DFT results

[DFT (r2SCAN)] LiTiVO4 [P4122]: largest atom-resolved magnetic moment = 1.41 μ_B, spontaneous magnetization = 0.00 T, energy of the lowest non-ferromagnetic order relative to the ferromagnetic state = -12 meV per magnetic atom
[DFT (r2SCAN)] Nb2Mn3Fe intermetallic [#5]: largest atom-resolved magnetic moment = 2.83 μ_B, spontaneous magnetization = 0.00 T, absolute spin polarisation at the Fermi level = 0.0 %, energy of the lowest non-ferromagnetic order relative to the ferromagnetic state = -40 meV per magnetic atom
[r2SCAN+U] manganese thorium niobium oxide (MnThNb2O8) [#5]: largest atom-resolved magnetic moment = 4.39 μ_B, spontaneous magnetization = 0.00 T, energy of the lowest non-ferromagnetic order relative to the ferromagnetic state = -1 meV per magnetic atom
[DFT (r2SCAN)] FeCo3P4 [Pmc21]: largest atom-resolved magnetic moment = 0.26 μ_B, spontaneous magnetization = 0.04 T, absolute spin polarisation at the Fermi level = 34 %, energy of the lowest non-ferromagnetic order relative to the ferromagnetic state = 11 meV per magnetic atom